DFT results

1. Pb2ZrTiO6 (R3m): SevenNet-l3i5 (machine-learned potential) volume of the unit cell (hexagonal axes, 30 atoms) 420.0 Å³
2. Zr2CuZn3 (P6/mmm): GGA-PBE unit cell volume (Z = 2) 202.8 Å³
3. SrCaWO5 (P1): GGA-PBEsol unit-cell volume (Z = 1) 127.1 Å³, volume per atom 15.89 Å³
4. K3H2F (P-3m1): rSCAN volume of the conventional unit cell 125.1 Å³, number of formula units Z 1
5. GeC2Si7 (Cm): PET-OMAD-S (machine-learned potential) unit cell volume 314.5 Å³, number of atoms in the cell 20
6. CoAl2 (Fm-3m): HSE12s unit-cell volume 172.2 Å³, number of formula units Z 4
7. Cs₄MgZn₅Te₈ (C2, No. 5): r²SCAN cell volume V 1282 Å³, number of formula units Z 2
8. orthorhombic-II ZrO₂: r²SCAN cell volume 121.3 Å³, number of formula units Z 4, volume per atom 10.11 Å³
9. FeCoPtNi (Pmmm, No. 47): GGA-PBEsol conventional cell volume 47.66 Å³, number of atoms in the cell 4
10. YSbS₃ (Pnma, No. 62): r²SCAN volume of the unit cell (Z = 4) 470.4 Å³, volume per atom 23.52 Å³
11. YGa₂AlN₄ (I4̄, No. 82): GGA-PBEsol unit cell volume 200.5 Å³, number of formula units Z 2
12. CsOs2O6 (Fd-3m): PBE0 unit cell volume (72 atoms) 1044 Å³
13. Ba₂Pt₅Cu₅ (Pmmm, No. 47): r²SCAN volume of the conventional unit cell 212.6 Å³, number of formula units Z 1
14. SnF₃ (Fm3̄m, No. 225): PET-MAD-S 1.6 (machine-learned potential) conventional cell volume 669.0 Å³, number of formula units Z 8
15. W₂PtNi (Pmmm, No. 47): PET-OMat-S (machine-learned potential) unit cell volume 58.35 Å³, number of formula units Z 1
16. Mg₂Cd₄Se₅Te (P3m1, No. 156): vdW-DF cell volume (Z = 1) 372.8 Å³